Computed values

1. Sr₂(CN₂)ICl (Cm): r2SCAN volume of the conventional unit cell 352.2 Å³, number of formula units Z 2